DFT results

Calculations on the Sc4GeTe4 (101) surface [C2/m, #12] (Sc4GeTe4-terminated, with Sc4GeTe4 beneath) with r²SCAN+rVV10 yield a vertical relaxation of surface germanium (negative towards the centre of the slab) of -0.01 Å. Calculations on strontium magnesium silicide (SrMg3Si3) [Cmcm, #63] with r2SCAN yield a main component Vzz of the EFG tensor at Sr of -1.43 ×10²¹ V/m², an asymmetry parameter η of the Sr EFG tensor of 0.59, a magnitude of e²qQ/h at the Sr site of 10.5 MHz and a maximum strontium nuclear quadrupole resonance (NQR) frequency of 1.71 MHz. With r²SCAN+SOC, we obtain for holes in lanthanum(III) fluoride (LaF3) [Pmmn, #59] a highest power factor normalised by the relaxation time at 300 K of 12 ×10¹⁰ W/(m K² s), a highest power factor normalised by the relaxation time at 600 K of 27 ×10¹⁰ W/(m K² s) and a highest power factor normalised by the relaxation time at 900 K of 34 ×10¹⁰ W/(m K² s). Calculations on Bi2CuO3(SO4) [C2/c, #15] with r2SCAN yield an energy offset ΔE to the next same-spin valence band of 0.00 eV. With r²SCAN+rVV10, we obtain for ordered Mg0.75Cd0.25Te [P-43m, #215] an αV/3 at 1000 K of 5.5 ppm/K and an αV/3 at 1300 K of 5.6 ppm/K. With r2SCAN, we obtain for TiVMo2 [F-43m] an ε″ (interband, 3 eV) of 22 and an ε″ (interband, 5 eV) of 14. Calculations on amorphous Se-Ge-P (21 at.% Ge and 9 at.% P, balance Se) with r²SCAN+rVV10 (remark: a learned potential made the glass) yield an electronic contribution to the dielectric constant of 6.39 and a static dielectric constant of 8.54. With r2SCAN, we obtain for Rh5Cu2SiB2 [P4/mbm, #127] an intensity reflection coefficient at 450 nm of 48 %, an intensity reflection coefficient at 550 nm of 49 %, an intensity reflection coefficient at 633 nm of 50 % and an intensity reflection coefficient at 650 nm of 50 %. With r²SCAN+SOC, we obtain for potassium zinc phosphide (KZn4P3) [R-3m, #166] (remark: The undoped crystal's own electrons and holes change the coefficient by 10 μV/K or more up to 10¹⁸ per cm³ at 600 K and up to 10¹⁹ at 900 K, and the second set's often at heavier doping and lower temperature too. Those values, of which some even have their sign reversed, hang on the gap, and on giving electrons and holes the same relaxation time. r2SCAN usually makes a gap too narrow. HSE06 gives these bands a gap of 1.17 eV) an undoped Seebeck coefficient at 600 K in the density-of-states scattering model of 93 μV/K. Calculations on an As(P) center (site 5 of 8) in ordered In0.875Ga0.125P [Cm, #8] (1 of 16 replaced) with r²SCAN+D3(BJ)-ATM (remark: doubtful: it includes the strain energy of another functional's geometry) yield a ΔE_sub of 0.02 eV. Calculations on CrCd7Si8As4P12 [P1] with r²SCANh yield a net magnetization of 0.00 μB/atom. With r²SCAN+rVV10, we obtain for C6H6AgClN4O4 [P-1, #2] a shear modulus G of 10.5 GPa, a Young's modulus (Y) of 27.5 GPa, a Poisson ratio of 0.31, a mass per unit volume of 2.40 g/cm3, an inverse volume compressibility of 14.6 GPa and a universal anisotropy of 12. With r2SCAN, we obtain for thulium rhenium oxide (Tm6ReO12) [R-3, #148] (300 K) a constant-volume heat capacity of 2.57 MJ/(m³ K). Calculations on BiGaAl2S6 [C2/c] with r²SCAN+rVV10 shifted to the HSE06 gap yield a direct absorption onset at α = 1 μm⁻¹ of 3.12 eV, a calculated absorption edge offset above Eg of 0.19 eV, a direct absorption onset at α = 10 μm⁻¹ of 3.45 eV, a direct absorption coefficient at 589 nm of 0.00 per μm and an ideal PCE at 0.5 μm absorber thickness (direct transitions only) of 3.1 %. Calculations on LuHfGe4 [Pm] with mBEEF yield a density of states within about 0.2 eV of the Fermi energy of 0.274 states/eV per atom. With r²SCAN+U, we obtain for barium molybdenum oxide (Ba2MoO5) [Pna21, #33] a mass per unit volume of 6.05 g/cm3 and an energy relative to competing phases of -34 meV atom⁻¹. With HISS, we obtain for manganese aluminum boride (Mn3Al2B2) [Cmmm, #65] (in the ferromagnetic phase) a net magnetization of 0.75 μB/atom. With Meep, on r²SCAN, we obtain for titanium nitride (Ti8N7) [Fm-3m, #225] an ER of the wire-grid polarizer (WGP) at 365 nm of 11.5 dB and a wire-grid polarizer transmittance at 365 nm of 60 %. With r2SCAN, we obtain for Bi2W3O10(TeO3)2 [C2/c, #15] a V/N of 13.9 Å³ per atom. Calculations on LaTeS [P4/nmm] with r²SCAN+rVV10 yield a resistivity–mean free path product along the worst axis of 158 ×10⁻¹⁶ Ω m². With PET-MAD-S 1.6 (machine-learned potential), we obtain for aluminum gallium boride (AlGa2B6) [R-3m, #166] a V/N of 9.2 Å³ per atom. Calculations on LaIn3 intermetallic [P63/mmc, #194] with r2SCAN yield a density of states at the Fermi level of 0.35 per eV per atom. With HSE06, we obtain for a La(Sr) center in SrCuSbOSe2 [P21/m, #11] a transition level (+1/-1) above Ev of 1.46 eV and a transition level (+1/-1) below Ec of 0.41 eV. With HSE06, we obtain for barium terbium cobalt oxide (Ba2Tb2Co4O11) [Pmmm, #47] a largest single-site spin moment (m_max) of 5.940 μB.